First-principles data

LiMnS₂ [C2/m, no. 12], at 6 GPa
functional: GGA-PBEsol
calculated electronic band gap: 0.00 eV

Sr₂CaPt₄Sb₃ [P-4m2, no. 115]
functional: r²SCAN
principal EFG component V_zz at the Sr site: 1.82 ×10²¹ V/m²
asymmetry parameter η of the Sr EFG tensor: 0.23
Sr NQCC (absolute value): 13.4 MHz
maximum strontium nuclear quadrupole resonance (NQR) frequency: 2.23 MHz
principal EFG component V_zz at the Ca site: 2.80 ×10²¹ V/m²
asymmetry parameter η of the Ca EFG tensor: 0.00

Sc₂HfLi [P4/mmm, no. 123]
functional: HSE
second-order elastic constant C13: 27.17 GPa
second-order elastic constant C33: 44.67 GPa
second-order elastic constant C44: 23.10 GPa
Poisson's ratio ν_H in the Hill approximation: 0.290
longitudinal acoustic velocity (polycrystalline average): 3.711 km/s
polycrystalline shear wave velocity: 2.017 km/s

K3Ir2O6 [R-3]
functional: r2SCAN with spin–orbit coupling
remark: may be wrong, to judge by measurements
magnetic anisotropy constant K: -54.5 MJ/m³
anisotropy energy E_ani: -61 meV per magnetic atom

BiCoRhO₆ [P312, no. 149]
functional: r²SCAN
Curie transition temperature: 163 K
magnetic transition temperature (MFA): 220 K
Curie–Weiss temperature: 220 K
energy width of the spin-wave spectrum: 129 meV

Fr₄FeGa₃S₈ [P1, no. 1]
functional: r2SCAN+rVV10
enthalpy of formation: -1.16 eV/atom

Mn2SnS6 [C2/m]
functional: r2SCAN+rVV10
antiferromagnetic transition temperature: 128 K
magnetic transition temperature (MFA): 286 K
energy width of the spin-wave spectrum: 76 meV
maximum magnon velocity: 4.9 km/s

LiCaPdAgSb₂ [R3m, no. 160]
functional: GGA-PBEsol
magnetic moment per atom: 0.00 μB/atom